DFT results

orthorhombic Mg8B5N10I in Imma; r2SCAN with HSE06 band edges; p-type pinning energy E_pin(p) − E_VBM: 0.98 eV; n-type doping limit (E_CBM − E_F): -0.95 eV
tetragonal Ag2ZnSiSe4 in I-4; r2SCAN with HSE06 band edges; p-type pinning energy E_pin(p) − E_VBM: 0.22 eV; n-type doping limit (E_CBM − E_F): 0.75 eV
tetragonal SrMgSbF in P4/nmm; r2SCAN with HSE06 band edges; p-type pinning energy E_pin(p) − E_VBM: -0.10 eV; n-type doping limit (E_CBM − E_F): -0.12 eV
ZrSnS3 in Pnma; r2SCAN+rVV10 with HSE06 band edges; p-type pinning energy E_pin(p) − E_VBM: 0.14 eV; n-type doping limit (E_CBM − E_F): -0.19 eV
chalcopyrite CuAlS2; r2SCAN with HSE06 band edges; p-type pinning energy E_pin(p) − E_VBM: -0.26 eV; n-type doping limit (E_CBM − E_F): 1.48 eV